Computed values

HgPbMg2Te4 (C2/m) by SG4 → volume of the unit cell 444.9 Å³, number of atoms in the cell 16, volume per atom 27.81 Å³
Hf3As4 (I-43d, no. 220) by mBEEF → volume of the unit cell (Z = 4) 513.8 Å³, volume per atom 18.35 Å³
VCu2Bi (I4/mmm, no. 139) by r²SCAN+rVV10 → cell volume 278.2 Å³, number of formula units Z 4
Nb3Ru (Pm-3n) by DFT-LDA → volume of the unit cell (Z = 2) 129.5 Å³
PbZn3Se2Te2 (Pm, no. 6) by DFT-LDA → unit-cell volume 427.4 Å³, number of formula units Z 2
ordered Ba0.5Ca0.5AuSi (Pmm2, no. 25) by GGA-PBEsol → cell volume V 146.0 Å³, number of atoms in the cell 6, volume per atom 24.33 Å³
Pb4SnSe2Te3 (R3m, no. 160) by GGA-PBEsol → unit cell volume (hexagonal axes) 926.0 Å³, number of formula units Z 3, volume per atom 30.87 Å³
Al2C (P63/mmc, no. 194) by SCAN+rVV10 → volume of the unit cell 77.79 Å³, number of atoms in the cell 6
CsZn4As3 (P4/mmm, no. 123) by r²SCAN → unit cell volume (8 atoms) 186.3 Å³, volume per atom 23.29 Å³
PrCu2Sn2 (P4/nmm, no. 129) by r²SCAN → cell volume (10 atoms) 210.8 Å³
Zr3TiO8 (Pm-3m, no. 221) by SevenNet-l3i5 (machine-learned potential) → unit cell volume 130.9 Å³, number of formula units Z 1
L10 PdFe by GGA-PBEsol → unit cell volume (2 atoms) 26.34 Å³
ZrGa (Pnma) by PET-MAD-S 1.6 (machine-learned potential) → conventional cell volume 155.0 Å³, number of atoms in the cell 8
NaAu3ZrTe4 (P-42m, no. 111) by r²SCAN → unit cell volume (Z = 1) 275.0 Å³
CuAg3 (Pm-3m) by GGA-PBEsol → unit cell volume 61.85 Å³, number of atoms in the cell 4, volume per atom 15.46 Å³
α-GaAgO2 by GGA-PBEsol → unit cell volume (hexagonal axes, Z = 3) 143.2 Å³, volume per atom 11.93 Å³
Ga5N2As2Sb (R3m) by BEEF-vdW → volume of the unit cell (hexagonal axes, 30 atoms) 607.1 Å³
Janus SnSSe by PBE+D3(BJ) (remark: doubtful) → volume of the unit cell (3 atoms) 72.10 Å³
L10 NiFe (P4/mmm, no. 123) by optPBE-vdW → unit-cell volume (2 atoms) 22.78 Å³
LiCdInSe3 (Cm) by MACE-MPA-0 (machine-learned potential) → conventional cell volume 335.4 Å³, number of atoms in the cell 12, volume per atom 27.95 Å³
TiMoS4 (Cm, no. 8) by DFT-LDA → unit cell volume 202.5 Å³, number of atoms in the cell 12
PdAuNiSn2 (P3m1) by DFT-LDA → unit cell volume 88.65 Å³, number of formula units Z 1, volume per atom 17.73 Å³
Ca3Pb4Hg3S10 (Pm, no. 6) by r²SCAN → unit cell volume 498.0 Å³, number of formula units Z 1, volume per atom 24.90 Å³
InTaF6 (R-3) by r²SCAN → cell volume V (hexagonal axes, 24 atoms) 390.2 Å³
Sr5Zn2Ga (I4/mcm, no. 140) by r²SCAN → cell volume V 1136 Å³, number of atoms in the cell 32
BaPuO3 (barium plutonate) (Pm-3m, no. 221) by r²SCAN → unit cell volume 84.80 Å³, number of formula units Z 1
KLiO (F-43m) by GGA-PBE → unit-cell volume 200.2 Å³, number of atoms in the cell 12
Sr2Ni3 (Immm, no. 71) by BLYP → unit cell volume (10 atoms) 216.7 Å³
Li2Tl2GeTe4 (Fmm2, no. 42) by r²SCAN+rVV10 → volume of the conventional unit cell 1045 Å³, number of formula units Z 4
ordered Ge1.5Si1.5N4 (R-3m, no. 166) by PET-OMat-S (machine-learned potential) → cell volume V (hexagonal axes, 42 atoms) 389.5 Å³
KPd2O3 (R-3m, no. 166) by r²SCAN → unit-cell volume (hexagonal axes, 36 atoms) 597.6 Å³
SmMgAu2 (Fm-3m) by GGA-PBE → conventional cell volume (Z = 4) 348.6 Å³